According to SevenNet-0 (machine-learned potential), CsLaOTe (space group R3m) has a unit cell volume (hexagonal axes, Z = 3) of 381.9 Å³.
According to PBEsol, A15 PbV3 has a volume of the conventional unit cell (Z = 2) of 121.8 Å³.
According to r2SCAN+U+rVV10, Cl6NiRb2 (space group Fm-3m) has a unit cell volume (Z = 4) of 902.2 Å³.
According to PBEsol, 8H-SZn (space group P6_3mc) has a volume of the unit cell (16 atoms) of 307.6 Å³.
At the HSE06 level, tetragonal Pt2Si shows a unit cell volume of 91.93 Å³ and a number of atoms in the cell of 6.
At the r2SCAN-L level, Mg4LaCd (space group P4/mmm) shows a cell volume of 145.6 Å³ and a number of atoms in the cell of 6.
At the r²SCAN level, CuNi2O4 (space group P2/m) shows a unit-cell volume of 70.49 Å³, a number of atoms in the cell of 7 and a volume per atom of 10.07 Å³.
At the r²SCAN level, N2TaTi3 (space group Imm2) shows a unit cell volume (Z = 2) of 153.3 Å³ and a volume per atom of 12.78 Å³.
At the r2SCAN+D4 level, GaGePtSe6 (space group Cm) shows a volume of the conventional unit cell of 383.9 Å³ and a number of formula units Z of 2.
According to r2SCAN+rVV10, AuLi3 (space group Fm-3m) has a conventional cell volume of 241.6 Å³ and a number of formula units Z of 4.
According to PET-OMAD-S (machine-learned potential), Mo2TaW (space group Immm) has a unit cell volume (8 atoms) of 127.6 Å³.
According to r2SCAN+rVV10, BiMgSe3Y3 (space group Pm-3m) has a unit cell volume (8 atoms) of 205.5 Å³.
At the PET-OMAD-S (machine-learned potential) level, Br4HgLi2 (space group I-4) shows a unit cell volume (Z = 2) of 397.1 Å³.
According to PBE, O4TiV (space group I-4m2) has a volume of the unit cell (12 atoms) of 136.2 Å³.
At the r2SCAN+rVV10 level, As2PSn (space group R3m) shows a cell volume (hexagonal axes) of 273.2 Å³ and a number of atoms in the cell of 12.
According to SevenNet-l3i5+D3(BJ) (machine-learned potential), GaS (space group R-3m) has a volume of the unit cell (hexagonal axes) of 257.9 Å³ and a number of formula units Z of 6.